{"compound": "trigonal AlCrW", "space_group": "#156", "method": "r²SCAN+SOC", "mL(Cr) with spins along the a direction [μ_B]": -0.022}
{"compound": "tetragonal ZnCo", "space_group": "#123", "method": "r²SCAN+SOC", "local orbital moment on Co for spin quantisation along the c axis [μ_B]": 0.074, "mL(Co) with spins along the a direction [μ_B]": 0.071}
{"compound": "cubic Co3Ta3C", "space_group": "#227", "method": "r²SCAN+SOC", "mL(Ta) with spins along the a direction [μ_B]": 0.004}
{"compound": "tetragonal CoVSrAs2", "space_group": "#119", "method": "r²SCAN+SOC", "local orbital moment on V for spin quantisation along the c axis [μ_B]": -0.013, "local orbital moment on Co for spin quantisation along the c axis [μ_B]": 0.069, "mL(V) with spins along the a direction [μ_B]": -0.033, "mL(Co) with spins along the a direction [μ_B]": 0.096}
{"compound": "tetragonal Mn3MoTi2", "space_group": "#123", "method": "r²SCAN+SOC", "local orbital moment on Ti for spin quantisation along the c axis [μ_B]": -0.006, "local orbital moment on Mo for spin quantisation along the c axis [μ_B]": -0.004, "mL(Ti) with spins along the a direction [μ_B]": -0.007, "mL(Mo) with spins along the a direction [μ_B]": -0.005}
{"compound": "CoPd4Ag", "space_group": "P4/mmm", "method": "r²SCAN+SOC", "local orbital moment on Co for spin quantisation along the c axis [μ_B]": 0.108, "mL(Co) with spins along the a direction [μ_B]": 0.088}
{"compound": "orthorhombic AlRuFeCr", "space_group": "#44", "method": "r²SCAN+SOC", "m_orb(Fe) for M ∥ b [μ_B]": 0.056, "mL(Fe) with spins along the a direction [μ_B]": 0.057}
{"compound": "Ce2Fe17C3", "space_group": "R-3m", "method": "r²SCAN+SOC", "local orbital moment on Ce for spin quantisation along the c axis [μ_B]": -0.167, "mL(Ce) with spins along the a direction [μ_B]": -0.189}
{"compound": "tetragonal Ga4Ni5V", "space_group": "#123", "method": "r²SCAN+SOC", "local orbital moment on V for spin quantisation along the c axis [μ_B]": -0.003, "mL(V) with spins along the a direction [μ_B]": -0.004}
{"compound": "orthorhombic Co3ZrHf2", "space_group": "#65", "method": "r²SCAN+SOC", "local orbital moment on Hf for spin quantisation along the c axis [μ_B]": -0.010}
{"compound": "tetragonal ZnNi2CoN", "space_group": "#123", "method": "r²SCAN+SOC", "local orbital moment on Co for spin quantisation along the c axis [μ_B]": 0.064, "local orbital moment on N for spin quantisation along the c axis [μ_B]": 0.000, "mL(N) with spins along the a direction [μ_B]": 0.004}
{"compound": "NiRh9Ir2", "space_group": "P4/mmm", "method": "r²SCAN+SOC", "mL(Ni) with spins along the a direction [μ_B]": 0.043, "mL(Ir) with spins along the a direction [μ_B]": 0.024}
{"compound": "trigonal MnAgSe2", "space_group": "#164", "method": "r²SCAN+SOC", "Ag orbital moment for magnetization along [0.02 0.01 1] [μ_B]": 0.006, "m_orb(Ag) for M ∥ b [μ_B]": 0.006}
{"compound": "tetragonal MnKRb2F6", "space_group": "#87", "method": "r²SCAN+SOC", "local orbital moment on Mn for spin quantisation along the c axis [μ_B]": -0.027}
{"compound": "tetragonal Ga3Ru2Co", "space_group": "#123", "method": "r²SCAN+SOC", "local orbital moment on Co for spin quantisation along the c axis [μ_B]": 0.047, "local orbital moment on Ru for spin quantisation along the c axis [μ_B]": 0.002}
{"compound": "Fe5Pd", "space_group": "Cmmm", "method": "r²SCAN+SOC", "m_orb(Pd) for M ∥ b [μ_B]": 0.043}
{"compound": "FrBa2Cr2F11", "space_group": "I4/mmm", "method": "r²SCAN+SOC", "local orbital moment on Cr for spin quantisation along the c axis [μ_B]": -0.025, "mL(Cr) with spins along the a direction [μ_B]": -0.026}
{"compound": "hexagonal CrHf6Sb2", "space_group": "#189", "method": "r²SCAN+SOC", "local orbital moment on Cr for spin quantisation along the c axis [μ_B]": -0.085, "mL(Cr) with spins along the a direction [μ_B]": -0.103}
{"compound": "orthorhombic CoMn2Sb", "space_group": "#44", "method": "r²SCAN+SOC", "m_orb(Co) for M ∥ b [μ_B]": 0.081, "mL(Co) with spins along the a direction [μ_B]": 0.079}
{"compound": "trigonal Ir2Co", "space_group": "#164", "method": "r²SCAN+SOC", "local orbital moment on Co for spin quantisation along the c axis [μ_B]": 0.091}
{"compound": "tetragonal CoNi2Ge", "space_group": "#139", "method": "r²SCAN+SOC", "local orbital moment on Co for spin quantisation along the c axis [μ_B]": 0.071, "mL(Co) with spins along the a direction [μ_B]": 0.064}
{"compound": "monoclinic VCa2SrF8", "space_group": "#10", "method": "r²SCAN+SOC", "m_orb(V) for M ∥ b [μ_B]": -0.029}
{"compound": "La2Co2Ge", "space_group": "C2/c", "method": "r²SCAN+SOC", "m_orb(La) for M ∥ b [μ_B]": -0.001, "m_orb(Co) for M ∥ b [μ_B]": 0.069}
{"compound": "tetragonal MnSc2", "space_group": "#139", "method": "r²SCAN+SOC", "local orbital moment on Sc for spin quantisation along the c axis [μ_B]": -0.002, "mL(Sc) with spins along the a direction [μ_B]": -0.001}
{"compound": "orthorhombic CoFr2O3", "space_group": "#63", "method": "r²SCAN+SOC", "mL(Co) with spins along the a direction [μ_B]": 0.044}
{"compound": "trigonal Cr3SeBr7", "space_group": "#156", "method": "r²SCAN+SOC", "local orbital moment on Cr for spin quantisation along the c axis [μ_B]": 0.011, "mL(Cr) with spins along the a direction [μ_B]": 0.010}
{"compound": "Ti3Co4Sn", "space_group": "P4/mmm", "method": "r²SCAN+SOC", "local orbital moment on Co for spin quantisation along the c axis [μ_B]": 0.037, "mL(Co) with spins along the a direction [μ_B]": 0.038}
{"compound": "orthorhombic MnCr2Si", "space_group": "#71", "method": "r²SCAN+SOC", "mL(Mn) with spins along the a direction [μ_B]": 0.014}
{"compound": "monoclinic CrMgSi2O6", "space_group": "#15", "method": "r²SCAN+SOC", "m_orb(Cr) for M ∥ b [μ_B]": -0.025}
{"compound": "tetragonal RhCrV", "space_group": "#129", "method": "r²SCAN+SOC", "local orbital moment on V for spin quantisation along the c axis [μ_B]": -0.002, "mL(Rh) with spins along the a direction [μ_B]": -0.009}
{"compound": "orthorhombic MnLa3C3", "space_group": "#63", "method": "r²SCAN+SOC", "local orbital moment on Mn for spin quantisation along the c axis [μ_B]": -0.007, "m_orb(Mn) for M ∥ b [μ_B]": -0.001}
{"compound": "tetragonal In5CrHf", "space_group": "#123", "method": "r²SCAN+SOC", "local orbital moment on Cr for spin quantisation along the c axis [μ_B]": -0.033}